{"compound": "CuFeSe2", "space_group": "No. 111", "method": "RPBE", "unit cell volume [Å³]": 183.8, "number of formula units Z": 2, "volume per atom [Å³]": 22.98}
{"compound": "GaB5N4As2", "space_group": "No. 38", "method": "PBE+D3(BJ)", "unit cell volume [Å³]": 300.3, "number of atoms in the cell": 24, "volume per atom [Å³]": 12.51}
{"compound": "AlPtNiZn", "space_group": "No. 119", "method": "PET-OMat-S (machine-learned potential)", "unit cell volume [Å³]": 107.1, "number of formula units Z": 2, "volume per atom [Å³]": 13.39}
{"compound": "Li2BaTiSe4", "space_group": "No. 121", "method": "r2SCAN+rVV10", "unit cell volume (Z = 2) [Å³]": 413.6}